Simulation summary

With DFT (PBEsol), we obtain for CoIn$_2$ (space group No. 123) a lowest optical phonon at the zone centre (negative if imaginary) of 80.05 cm⁻¹, a mean linear thermal expansion coefficient at 300 K of 11.65 10⁻⁶/K, a thermal expansion coefficient across the c axis at 300 K of 15.10 10⁻⁶/K, a thermal expansion coefficient along the c axis at 300 K of 4.750 10⁻⁶/K, a mean Grüneisen parameter at 300 K of 1.663 and a heat capacity at constant pressure at 300 K of 74.40 J/(mol K). Experiment gives TaAl (phase not stated) a linear thermal expansion coefficient of 11.43 10⁻⁶/K. Calculations on TaAl (space group No. 187) with PET-OMAD-S (machine-learned potential) yield a lowest optical phonon at the zone centre (negative if imaginary) of 194.5 cm⁻¹, a mean linear thermal expansion coefficient at 300 K of 0.775 10⁻⁶/K, a thermal expansion coefficient across the c axis at 300 K of -2.330 10⁻⁶/K, a thermal expansion coefficient along the c axis at 300 K of 6.986 10⁻⁶/K, a mean Grüneisen parameter at 300 K of 0.166 and a heat capacity at constant pressure at 300 K of 45.86 J/(mol K). Calculations on RuCo$_2$Al$_3$ (space group No. 123) with DFT (r2SCAN) yield a lowest optical phonon at the zone centre (negative if imaginary) of 150.5 cm⁻¹, a mean linear thermal expansion coefficient at 300 K of 8.070 10⁻⁶/K, a mean Grüneisen parameter at 300 K of 1.626, a heat capacity at constant pressure at 300 K of 132.42 J/(mol K) and an entropy at 298.15 K of 131.16 J/(mol K). With DFT (r2SCAN), we obtain for AgMg$_2$GaSe$_4$ (space group No. 121) a lowest optical phonon at the zone centre (negative if imaginary) of 46.63 cm⁻¹, a mean linear thermal expansion coefficient at 300 K of 5.787 10⁻⁶/K, a mean Grüneisen parameter at 300 K of 0.611, a heat capacity at constant pressure at 300 K of 187.36 J/(mol K) and an entropy at 298.15 K of 292.72 J/(mol K). With DFT (r2SCAN), we obtain for ZrB (space group Cmcm) a lowest optical phonon at the zone centre (negative if imaginary) of 216.1 cm⁻¹, a mean linear thermal expansion coefficient at 300 K of 6.185 10⁻⁶/K, a mean Grüneisen parameter at 300 K of 1.310, a heat capacity at constant pressure at 300 K of 40.28 J/(mol K) and an entropy at 298.15 K of 38.82 J/(mol K). With DFT (PBEsol), we obtain for TaRhSn (space group No. 216) a lowest optical phonon at the zone centre (negative if imaginary) of 163.7 cm⁻¹, a mean linear thermal expansion coefficient at 300 K of 6.123 10⁻⁶/K, a mean Grüneisen parameter at 300 K of 1.643, a heat capacity at constant pressure at 300 K of 71.40 J/(mol K) and an entropy at 298.15 K of 99.90 J/(mol K). With DFT (PBEsol), we obtain for Ga2BP3 (space group P3m1) a lowest optical phonon at the zone centre (negative if imaginary) of 74.83 cm⁻¹, a mean linear thermal expansion coefficient at 300 K of 4.883 10⁻⁶/K, a thermal expansion coefficient across the c axis at 300 K of 5.716 10⁻⁶/K, a thermal expansion coefficient along the c axis at 300 K of 3.217 10⁻⁶/K, a mean Grüneisen parameter at 300 K of 0.743 and a heat capacity at constant pressure at 300 K of 122.10 J/(mol K). Calculations on MgZr3N (space group Pm-3m) with DFT (r2SCAN) yield a lowest optical phonon at the zone centre (negative if imaginary) of 160.4 cm⁻¹, a mean linear thermal expansion coefficient at 300 K of 6.871 10⁻⁶/K, a mean Grüneisen parameter at 300 K of 1.372, a heat capacity at constant pressure at 300 K of 112.10 J/(mol K) and an entropy at 298.15 K of 138.45 J/(mol K). As measured, PtS2 (Cd(OH)2 type, P-3m1) has a linear thermal expansion coefficient of 2.3 10⁻⁶/K (powder, along a, 293 to 835 K, high-temperature X-ray diffraction). As measured, PtS2 (P-3m1) has a heat capacity of 66.9 J/(mol K) (298 K) and a standard entropy of 74.7 J/(mol K) (298 K). With DFT (PBEsol), we obtain for PtS2 (space group Fd-3m) a lowest optical phonon at the zone centre (negative if imaginary) of 89.16 cm⁻¹, a mean linear thermal expansion coefficient at 300 K of 3.518 10⁻⁶/K, a mean Grüneisen parameter at 300 K of 0.326, a heat capacity at constant pressure at 300 K of 65.61 J/(mol K) and an entropy at 298.15 K of 76.20 J/(mol K). With DFT (r2SCAN), we obtain for BaZrN$_2$ (space group No. 129) a lowest optical phonon at the zone centre (negative if imaginary) of 78.28 cm⁻¹, a mean linear thermal expansion coefficient at 300 K of 7.426 10⁻⁶/K, a mean Grüneisen parameter at 300 K of 1.269, a heat capacity at constant pressure at 300 K of 82.64 J/(mol K) and an entropy at 298.15 K of 102.12 J/(mol K). Calculations on HgInSbSe (space group No. 160) with DFT (PBEsol) yield a lowest optical phonon at the zone centre (negative if imaginary) of 23.61 cm⁻¹, a heat capacity at constant pressure at 300 K of 97.48 J/(mol K) and an entropy at 298.15 K of 189.36 J/(mol K). Calculations on InAlPAs (space group Pmm2) with DFT (r2SCAN) yield a lowest optical phonon at the zone centre (negative if imaginary) of 85.42 cm⁻¹, a mean linear thermal expansion coefficient at 300 K of 4.416 10⁻⁶/K, a mean Grüneisen parameter at 300 K of 0.631, a heat capacity at constant pressure at 300 K of 89.28 J/(mol K) and an entropy at 298.15 K of 116.40 J/(mol K). Calculations on Al$_2$S$_2$Se (space group No. 44) with DFT (r2SCAN) yield a lowest optical phonon at the zone centre (negative if imaginary) of 64.41 cm⁻¹, a mean linear thermal expansion coefficient at 300 K of 7.693 10⁻⁶/K, a mean Grüneisen parameter at 300 K of 0.516, a heat capacity at constant pressure at 300 K of 107.10 J/(mol K) and an entropy at 298.15 K of 129.15 J/(mol K). Calculations on IrPTe (space group No. 198) with DFT (r2SCAN) yield a lowest optical phonon at the zone centre (negative if imaginary) of 111.3 cm⁻¹, a mean linear thermal expansion coefficient at 300 K of 5.725 10⁻⁶/K, a mean Grüneisen parameter at 300 K of 1.454, a heat capacity at constant pressure at 300 K of 67.44 J/(mol K) and an entropy at 298.15 K of 81.09 J/(mol K). Calculations on Sc$_3$CPb (space group No. 221) with DFT (PBEsol) yield a lowest optical phonon at the zone centre (negative if imaginary) of 126.3 cm⁻¹, a mean linear thermal expansion coefficient at 300 K of 8.639 10⁻⁶/K, a mean Grüneisen parameter at 300 K of 1.364, a heat capacity at constant pressure at 300 K of 111.35 J/(mol K) and an entropy at 298.15 K of 137.35 J/(mol K). Calculations on half-Heusler TiPdSn with PET-OMAD-S (machine-learned potential) yield a lowest optical phonon at the zone centre (negative if imaginary) of 195.1 cm⁻¹, a mean linear thermal expansion coefficient at 300 K of 9.604 10⁻⁶/K, a mean Grüneisen parameter at 300 K of 1.822, a heat capacity at constant pressure at 300 K of 71.61 J/(mol K) and an entropy at 298.15 K of 99.60 J/(mol K). With DFT (r2SCAN), we obtain for LaCuSn (space group No. 216) a lowest optical phonon at the zone centre (negative if imaginary) of 131.4 cm⁻¹, a mean linear thermal expansion coefficient at 300 K of 12.58 10⁻⁶/K, a mean Grüneisen parameter at 300 K of 1.658, a heat capacity at constant pressure at 300 K of 74.43 J/(mol K) and an entropy at 298.15 K of 123.87 J/(mol K). Calculations on Zr2Sn (space group I4/mmm) with DFT (r2SCAN) yield a lowest optical phonon at the zone centre (negative if imaginary) of 153.5 cm⁻¹, a mean linear thermal expansion coefficient at 300 K of 8.211 10⁻⁶/K, a thermal expansion coefficient across the c axis at 300 K of 7.130 10⁻⁶/K, a thermal expansion coefficient along the c axis at 300 K of 10.38 10⁻⁶/K, a mean Grüneisen parameter at 300 K of 1.504 and a heat capacity at constant pressure at 300 K of 73.74 J/(mol K). Calculations on SrRh$_2$P$_2$ (space group No. 139) with DFT (PBEsol) yield a lowest optical phonon at the zone centre (negative if imaginary) of 99.10 cm⁻¹, a mean linear thermal expansion coefficient at 300 K of 10.94 10⁻⁶/K, a mean Grüneisen parameter at 300 K of 1.346, a heat capacity at constant pressure at 300 K of 117.50 J/(mol K) and an entropy at 298.15 K of 155.95 J/(mol K). With PET-OMAD-S (machine-learned potential), we obtain for ZrSe2 (space group P21/m) a lowest optical phonon at the zone centre (negative if imaginary) of 76.57 cm⁻¹, a mean linear thermal expansion coefficient at 300 K of 9.096 10⁻⁶/K, a mean Grüneisen parameter at 300 K of 1.041, a heat capacity at constant pressure at 300 K of 71.79 J/(mol K) and an entropy at 298.15 K of 105.99 J/(mol K). Calculations on WTi$_2$Si$_6$ (space group No. 21) with DFT (r2SCAN) yield a lowest optical phonon at the zone centre (negative if imaginary) of 126.2 cm⁻¹, a mean linear thermal expansion coefficient at 300 K of 7.697 10⁻⁶/K, a mean Grüneisen parameter at 300 K of 1.571, a heat capacity at constant pressure at 300 K of 194.58 J/(mol K) and an entropy at 298.15 K of 184.59 J/(mol K). With DFT (r2SCAN), we obtain for RhCu (space group P4/nmm) a lowest optical phonon at the zone centre (negative if imaginary) of 122.5 cm⁻¹, a mean linear thermal expansion coefficient at 300 K of 10.38 10⁻⁶/K, a mean Grüneisen parameter at 300 K of 2.041, a heat capacity at constant pressure at 300 K of 49.24 J/(mol K) and an entropy at 298.15 K of 64.66 J/(mol K). Calculations on TiPdPb (space group No. 216) with DFT (r2SCAN) yield a lowest optical phonon at the zone centre (negative if imaginary) of 162.6 cm⁻¹, a mean linear thermal expansion coefficient at 300 K of 9.279 10⁻⁶/K, a mean Grüneisen parameter at 300 K of 1.733, a heat capacity at constant pressure at 300 K of 72.30 J/(mol K) and an entropy at 298.15 K of 109.50 J/(mol K). With DFT (PBEsol), we obtain for SrAl$_2$H$_2$ (space group No. 164) a lowest optical phonon at the zone centre (negative if imaginary) of 148.7 cm⁻¹, a mean linear thermal expansion coefficient at 300 K of 18.75 10⁻⁶/K, a mean Grüneisen parameter at 300 K of 1.246, a heat capacity at constant pressure at 300 K of 86.70 J/(mol K) and an entropy at 298.15 K of 100.50 J/(mol K).